{"compound": "Cs3TiF7", "space_group": "P4/mbm", "method": "DFT-r2SCAN", "single-crystal elastic constant C11 [GPa]": 29.6, "single-crystal elastic constant C12 [GPa]": 22.5, "single-crystal elastic constant C13 [GPa]": 20.7, "single-crystal elastic constant C33 [GPa]": 48.2, "single-crystal elastic constant C44 [GPa]": 17.0, "single-crystal elastic constant C66 [GPa]": 14.4}
{"compound": "CrAsO4", "space_group": "Cmcm", "method": "r2SCAN+U", "single-crystal elastic constant C11 [GPa]": 314, "single-crystal elastic constant C12 [GPa]": 99.3, "single-crystal elastic constant C13 [GPa]": 73.9, "single-crystal elastic constant C22 [GPa]": 152, "single-crystal elastic constant C23 [GPa]": 65.8, "single-crystal elastic constant C33 [GPa]": 160}
{"compound": "Ag2Sc2HfS6", "space_group": "P-31m", "method": "DFT-r2SCAN", "single-crystal elastic constant C11 [GPa]": 136, "single-crystal elastic constant C12 [GPa]": 46.0, "single-crystal elastic constant C13 [GPa]": 36.0, "single-crystal elastic constant C33 [GPa]": 97.2, "single-crystal elastic constant C44 [GPa]": 6.8, "single-crystal elastic constant C15 [GPa]": -4.4}
{"compound": "SrPd8P2 (strontium palladium phosphide)", "space_group": "C2/m, monoclinic", "method": "DFT-r2SCAN", "single-crystal elastic constant C46 [GPa]": -8.5}
{"compound": "MnSbSe4", "space_group": "P2/m, monoclinic", "method": "r2SCAN+rVV10", "single-crystal elastic constant C46 [GPa]": -5.4}
{"compound": "C5H6N3Br", "space_group": "P-1, triclinic", "method": "r2SCAN+rVV10", "single-crystal elastic constant C24 [GPa]": -2.7, "single-crystal elastic constant C25 [GPa]": 1.3, "single-crystal elastic constant C26 [GPa]": -6.5, "single-crystal elastic constant C34 [GPa]": -4.2, "single-crystal elastic constant C35 [GPa]": -5.1, "single-crystal elastic constant C36 [GPa]": 1.5}
{"compound": "La2Ni3CuAs4 (lanthanum nickel copper arsenide)", "space_group": "P-4m2, tetragonal", "method": "DFT-r2SCAN", "single-crystal elastic constant C11 [GPa]": 186, "single-crystal elastic constant C12 [GPa]": 79.0, "single-crystal elastic constant C13 [GPa]": 86.1, "single-crystal elastic constant C33 [GPa]": 184, "single-crystal elastic constant C44 [GPa]": 64.7, "single-crystal elastic constant C66 [GPa]": 44.3}
{"compound": "La5Bi3Br", "space_group": "P63/mcm", "method": "r2SCAN+rVV10", "single-crystal elastic constant C11 [GPa]": 114, "single-crystal elastic constant C12 [GPa]": 42.9, "single-crystal elastic constant C13 [GPa]": 29.4, "single-crystal elastic constant C33 [GPa]": 96.6, "single-crystal elastic constant C44 [GPa]": 31.8}
{"compound": "C14H28CuN2O12S2", "space_group": "P-1, triclinic", "method": "r2SCAN+rVV10", "single-crystal elastic constant C45 [GPa]": -0.6, "single-crystal elastic constant C46 [GPa]": -0.7, "single-crystal elastic constant C56 [GPa]": 0.9}
{"compound": "Ca2GaTaO6 (calcium gallium tantalum oxide)", "space_group": "C2/m, monoclinic", "method": "DFT-r2SCAN", "single-crystal elastic constant C44 [GPa]": 86.3, "single-crystal elastic constant C55 [GPa]": 96.4, "single-crystal elastic constant C66 [GPa]": 80.8, "single-crystal elastic constant C15 [GPa]": -12.1, "single-crystal elastic constant C25 [GPa]": -4.4, "single-crystal elastic constant C35 [GPa]": -20.5}
{"compound": "Sc6GaTe5 (scandium gallium telluride)", "space_group": "C2/m, monoclinic", "method": "r2SCAN+rVV10", "single-crystal elastic constant C46 [GPa]": 15.1}
{"compound": "MgHf2In3 intermetallic", "space_group": "Cmmm, orthorhombic", "method": "DFT-r2SCAN", "single-crystal elastic constant C11 [GPa]": 153, "single-crystal elastic constant C12 [GPa]": 56.8, "single-crystal elastic constant C13 [GPa]": 73.0, "single-crystal elastic constant C22 [GPa]": 162, "single-crystal elastic constant C23 [GPa]": 50.1, "single-crystal elastic constant C33 [GPa]": 137}
{"compound": "Sr2Zn2Sb3 (strontium zinc antimonide)", "space_group": "C2/m, monoclinic", "method": "r2SCAN+rVV10", "single-crystal elastic constant C46 [GPa]": -3.5}
{"compound": "double perovskite NaLa2IrO6", "method": "DFT-r2SCAN", "single-crystal elastic constant C11 [GPa]": 170, "single-crystal elastic constant C12 [GPa]": 95.5, "single-crystal elastic constant C13 [GPa]": 79.4, "single-crystal elastic constant C22 [GPa]": 151, "single-crystal elastic constant C23 [GPa]": 76.3, "single-crystal elastic constant C33 [GPa]": 210}
{"compound": "Sc2NbSi2 (scandium niobium silicide)", "space_group": "P4/mbm, tetragonal", "method": "DFT-r2SCAN", "single-crystal elastic constant C11 [GPa]": 264, "single-crystal elastic constant C12 [GPa]": 58.1, "single-crystal elastic constant C13 [GPa]": 68.4, "single-crystal elastic constant C33 [GPa]": 155, "single-crystal elastic constant C44 [GPa]": 98.0, "single-crystal elastic constant C66 [GPa]": 87.9}
{"compound": "CuScSnS3 (copper scandium tin sulfide)", "space_group": "Cmc2_1, orthorhombic", "method": "DFT-r2SCAN", "single-crystal elastic constant C11 [GPa]": 118, "single-crystal elastic constant C12 [GPa]": 32.5, "single-crystal elastic constant C13 [GPa]": 15.1, "single-crystal elastic constant C22 [GPa]": 75.5, "single-crystal elastic constant C23 [GPa]": 11.6, "single-crystal elastic constant C33 [GPa]": 103}
{"compound": "eta-carbide W4Co2C", "method": "DFT-r2SCAN", "single-crystal elastic constant C11 [GPa]": 552, "single-crystal elastic constant C12 [GPa]": 212, "single-crystal elastic constant C44 [GPa]": 152}
{"compound": "Mg2InSbN4", "space_group": "Pmn2_1, orthorhombic", "method": "DFT-r2SCAN", "single-crystal elastic constant C44 [GPa]": 59.8, "single-crystal elastic constant C55 [GPa]": 59.3, "single-crystal elastic constant C66 [GPa]": 61.2}
{"compound": "Ba3In2Sn2 intermetallic", "space_group": "Immm, orthorhombic", "method": "DFT-r2SCAN", "single-crystal elastic constant C44 [GPa]": 15.1, "single-crystal elastic constant C55 [GPa]": 16.0, "single-crystal elastic constant C66 [GPa]": 26.2}
{"compound": "ZnGeSe2", "space_group": "R3m, rhombohedral", "method": "r2SCAN+rVV10", "single-crystal elastic constant C11 [GPa]": 86.7, "single-crystal elastic constant C12 [GPa]": 41.3, "single-crystal elastic constant C13 [GPa]": 28.0, "single-crystal elastic constant C33 [GPa]": 73.2, "single-crystal elastic constant C44 [GPa]": 19.3, "single-crystal elastic constant C14 [GPa]": 2.2}
{"compound": "Sc3Zn2In4", "space_group": "C2/m", "method": "DFT-r2SCAN", "single-crystal elastic constant C11 [GPa]": 142, "single-crystal elastic constant C12 [GPa]": 53.4, "single-crystal elastic constant C13 [GPa]": 33.8, "single-crystal elastic constant C22 [GPa]": 151, "single-crystal elastic constant C23 [GPa]": 49.7, "single-crystal elastic constant C33 [GPa]": 131}
{"compound": "YGa2Ge (yttrium gallium germanide)", "space_group": "P4/mmm, tetragonal", "method": "DFT-r2SCAN", "single-crystal elastic constant C11 [GPa]": 119, "single-crystal elastic constant C12 [GPa]": 57.3, "single-crystal elastic constant C13 [GPa]": 53.4, "single-crystal elastic constant C33 [GPa]": 116, "single-crystal elastic constant C44 [GPa]": 38.1, "single-crystal elastic constant C66 [GPa]": 27.3}
{"compound": "FeNi5Al6 intermetallic", "space_group": "Cmmm, orthorhombic", "method": "DFT-r2SCAN", "single-crystal elastic constant C11 [GPa]": 325, "single-crystal elastic constant C12 [GPa]": 53.6, "single-crystal elastic constant C13 [GPa]": 137, "single-crystal elastic constant C22 [GPa]": 322, "single-crystal elastic constant C23 [GPa]": 138, "single-crystal elastic constant C33 [GPa]": 233}
{"compound": "Er3NiAl3Ge2 (erbium nickel aluminum germanide)", "space_group": "P-62m, hexagonal", "method": "DFT-r2SCAN", "single-crystal elastic constant C11 [GPa]": 160, "single-crystal elastic constant C12 [GPa]": 58.6, "single-crystal elastic constant C13 [GPa]": 64.3, "single-crystal elastic constant C33 [GPa]": 193, "single-crystal elastic constant C44 [GPa]": 99.4}